Simulation summary

We ran HSE06 on NaMgSeCl (Pmc21) and found that its calculated electronic band gap is 3.71 eV.
When Ge2SbAsTe5 (P3m1) is calculated with rev-vdW-DF2 (remark: doubtful: the gap is so narrow that the bands may be crossed or inverted), the calculated electronic band gap is 0.14 eV.
When TaNb3Ru4Sb4 (P-43m) is calculated with HSE06, the calculated electronic band gap is 1.02 eV.
When Li3ScBi2 (I-42d) is calculated with HSE06, the calculated electronic band gap is 1.54 eV.
When InBN2 (P-4m2) (-1% biaxial strain in the (110) plane) is calculated with HSE06@PBE, the calculated electronic band gap is 2.04 eV.
We ran HSE06 on CaSO4 (P6222) and found that its calculated electronic band gap is 7.60 eV.
When Hg3Ga2S2Br4 (C2/m) is calculated with HSE06, the calculated electronic band gap is 3.08 eV.
We ran GW (G₀W₀@PBE) on B1 SrSe (-1.5% biaxial strain in the (001) plane) and found that its calculated electronic band gap is 3.38 eV. As measured, unstrained SrSe (NaCl structure, Fm-3m) has a band gap of 3.81 eV (2 K, indirect, X-Gamma).
When Ni2Be3 (I4/mmm) is calculated with r2SCAN, the calculated electronic band gap is 0.00 eV.
We ran r²SCAN+rVV10 on NaNbN2 (Pnma) and found that its calculated electronic band gap is 0.96 eV.
We ran PBEsol on La2O2Te (I4/mmm) (+4.5% biaxial strain in the (001) plane, other dimensions held) and found that its calculated electronic band gap is 1.85 eV.
We ran HSE06 on Cd2AsCl2 (P21/c) and found that its calculated electronic band gap is 1.91 eV.